Calculated properties

## SnGa₄Se₇ in Pc
r²SCAN+rVV10 results
elastic constant C46: 0.2 GPa

## IrIn₃Na₃O₈ in R-3m
DFT-r2SCAN results
depth of the other spin channel's band edge below the valence band maximum: 0.25 eV
spin splitting between the conduction band edges: 1.42 eV

## PrSO₄Cl in P2₁/c, at T = 300 K
DFT-r2SCAN results
cubic anharmonic force as a percentage of the harmonic force at classical thermal displacements: 13

## MgCaS₂ in P4/mmm
GLLB-SC results
hole effective mass (harmonic mean over directions): 0.567 m_e

## Cs2ReO3Cl3 in Pnma
r²SCAN+rVV10 results
main component Vzz of the EFG tensor at Re: 21.3 ×10²¹ V/m²
η of the EFG at Re: 0.15
magnitude of the Re quadrupole coupling constant: 997 MHz
maximum rhenium nuclear quadrupole resonance (NQR) frequency: 298 MHz

## cesium bismuth molybdate in P-3
DFT-r2SCAN results
F_vib(50 K): 58 meV per atom
F_vib(100 K): 52 meV per atom
F_vib(200 K): 32 meV per atom
F_vib(298 K): 4 meV per atom
F_vib(600 K): -120 meV per atom
F_vib(1000 K): -339 meV per atom

## C₁₀H₅Cl₂NO₂ in P-1
r²SCAN+rVV10 results
elastic constant C44: 9.0 GPa
elastic constant C55: 8.1 GPa
elastic constant C66: 7.2 GPa
elastic constant C14: 0.6 GPa
elastic constant C15: 0.5 GPa
elastic constant C16: -1.1 GPa

## Zn₈Ag₄Ge in Pmm2
DFT-r2SCAN results
abs. cross section per particle volume (small sphere in water, 400–700 nm): 13 μm²/μm³
abs. cross section per particle volume (small sphere in water, 700–1350 nm): 2.5 μm²/μm³